Cd2GeSe4 in I-42m ((001)-plane biaxial strain: +2.4%) was studied in GGA-PBEsol, where its elastic strain energy equals 2.434 meV atom⁻¹ and its mean in-plane normal stress in the tension-positive convention equals 0.599 GPa.
calcite-type GaBO3 (at a temperature of 600 K) was studied in r2SCAN meta-GGA, where its median mean free path (MFP) of heat-conducting phonons equals 14 nm, its median group velocity of heat-carrying phonons equals 4.3 km s⁻¹ and its median lifetime of heat-carrying phonons equals 3.5 ps.
Within r2SCAN meta-GGA, Pt5Al2Si in Pbam is found to have an Im ε_inter at ħω = 0.5 eV of 43, an Im ε_inter at ħω = 0.75 eV of 34, an Im ε_inter at ħω = 1 eV of 44, an Im ε_inter at ħω = 1.25 eV of 36, an Im ε_inter at ħω = 1.5 eV of 26 and an Im ε_inter at ħω = 2 eV of 15.
Within r2SCAN meta-GGA, a dilute P solute in Ru2Si in Pnma (remark: it replaces Si) is found to have a solution energy at the solubility limit of 0.05 eV and a ΔV of -0.6 Å³ per solute atom.
Pb2Zn3S5 in R3m (at 3 GPa) was studied in r2SCAN meta-GGA, where its effective mass of electrons equals 0.84 m_0.
Sr(OH)Br in C2/m was studied in r2SCAN meta-GGA, where its volume equals 21 Å³/atom.
Cd3Se2S in Cc was studied in r²SCAN+rVV10, where its heat capacity per unit mass at constant volume and 298 K equals 0.270 J/(g K).
C13H22N2O2 in P-1 was studied in r²SCAN+rVV10, where its calculated VBM–CBM gap equals 4.9 eV.
the Tl2Zn3S4(001) surface in Ibam was studied in r2SCAN meta-GGA, where its surface ionization energy equals 4.5 eV.
Within r2SCAN meta-GGA, CaNb3O6 in Immm is found to have a mean onsite force constant of the calcium atoms of 124 N/m, a mean onsite force constant of the niobium atoms of 364 N/m and a mean onsite force constant of the oxygen atoms of 195 N/m.
Within r2SCAN meta-GGA, La2Ag3Zn in Pmm2 is found to have an electric field gradient Vzz at Zn of 7.27 ×10²¹ V/m², an EFG asymmetry parameter η at the Zn site of 0.27, a Zn quadrupolar coupling constant CQ (absolute value) of 21.5 MHz and a frequency of the uppermost Zn NQR line of 6.34 MHz.
Within HSE06 + SOC, an InGaP (In content 68.75%)/In0.1875Ga0.8125As0.25P0.75 heterostructure on a (001) GaAs substrate is found to have a conduction band lineup (second layer measured from the first layer) of 0.253 eV, a valence band lineup (first layer measured from the second layer) of -0.113 eV, a calculated band gap of the first layer of 1.670 eV and a calculated band gap of the second layer of 1.809 eV.
Within HSE06 hybrid DFT, HfCuAl5 in P4/mmm is found to have a DOS within ~0.2 eV of EF of 0.401 states/eV per atom.
O_i in V2O5 in Pnma was studied in r²SCAN+rVV10 with HSE06 band edges, where its zero-phonon line for hole capture in charge state 0 equals 2.11 eV.
Within TM, CaPbO3 in R-3 (lattice parameters set to CaSnO3 values) is found to have a calculated VBM–CBM gap of 2.0 eV.
Within r2SCAN meta-GGA, HfCoGe in P-62m is found to have a total DOS at the Fermi energy calculated with SOC of 0.05 per eV per atom.
K3MnZn2F9 in P6_3/mmc was studied in PBE+U, where its net magnetization equals 0.3 μ_B/atom.
Within HSE06 hybrid DFT, GaSe2 in P1 is found to have a high-frequency dielectric constant of 7.87, a refractive index (RI) of 2.81, a birefringence of 0.818, an electronic zero-frequency reflectivity R(0) of 0.225 and an electronic polarisability of 12.4 Å³ per formula unit.
PdAu in Pmma was studied in r2SCAN meta-GGA, where its Re(ε) at 633 nm equals -5.8 and its ε″(633 nm) equals 18.
Within r²SCAN+U, Ca5CoO6 in C2/m (at a temperature of 300 K) is found to have a third-order force as a percentage of the second-order force for classical thermal displacements of 14 and a percent 4-phonon contribution to τ⁻¹ of heat-carrying phonons of 22.
Zr4RuN2 in Cmcm was studied in r2SCAN meta-GGA, where its volume equals 16 Å³/atom.
the 2D heterostructure tin disulfide/Mo0.75W0.25Se2 was studied in HSE06 with r²SCAN's spin-orbit shift, where its calculated band gap of the bottom layer equals 1.78 eV and its calculated band gap of the top layer equals 2.46 eV.
Within r²SCAN+rVV10, CaZn2Sb2 in P-3m1 (at a temperature of 300 K) is found to have a κ-weighted median phonon group velocity for transport along the most conductive direction of 1.7 km s⁻¹ and a median lifetime of heat-carrying phonons along the direction of highest thermal conductivity of 13 ps.
Mn5Fe5C4 in P1 was studied in r2SCAN meta-GGA, where its number of electrons in occupied 3d states per Mn atom equals 5.7, its centroid of the occupied Mn 3d PDOS (EF = 0) equals -2.51 eV, its number of electrons in occupied 3d states per Fe atom equals 6.6, its centroid of the occupied Fe 3d PDOS (EF = 0) equals -2.88 eV, its number of electrons in occupied 2p states per C atom equals 3.5 and its centroid of the occupied C 2p PDOS (EF = 0) equals -5.35 eV.
CaPd3Ge2 in C2/m was studied in r2SCAN meta-GGA, where its average Bader charge of Ca equals 1.43 e, its average Bader charge of Pd equals -0.50 e and its average Bader charge of Ge equals 0.04 e.
Within r2SCAN meta-GGA, Cu3Al in I4/mmm is found to have a free-carrier plasma energy without interband screening of 8.66 eV, a minimum Drude plasma frequency over polarization directions of 8.24 eV, a lowest plasmon frequency of 17.91 eV, a LSPR quality factor −ε′/ε″ (λ = 633 nm) of 3.8, a solar absorptance αs (opaque) of 22 % and a daylight transmittance of a 10 nm film of 53 %.
MnCoSb in Fm-3m was studied in r2SCAN meta-GGA, where its total DOS at the Fermi energy calculated with SOC equals 0.33 per eV per atom.
RbCdSbBr5Cl in P1 was studied in r2SCAN meta-GGA, where its θD from the mean sound velocity equals 114.1 K.
Within BEEF-vdW, Pb2Sn2HgSe5 in Cm (remark: doubtful) is found to have an effective mass of electrons of 0.23 m_0.
Sr2CoB10 in Pbam was studied in r2SCAN meta-GGA, where its density of states at the Fermi energy equals 0.025 per eV per atom.
Within r²SCAN+rVV10, C2/c Cu6Sn5(001) on P-3m1 PtSe2(0001) is found to have a work per unit area to separate the interface into two free surfaces of 0.774 J/m^2, a minimum interfacial distance of 2.31 Å and a work function of the film minus that of the substrate of -0.466 eV.
Within r²SCAN+rVV10, SrCaSi(001) with a hexagonal cadmium selenide (10-10) overlayer is found to have a work per unit area to separate the interface into two free surfaces of 1.16 J/m^2, a minimum interfacial distance of 2.50 Å and an interfacial dipole energy of 1.88 eV.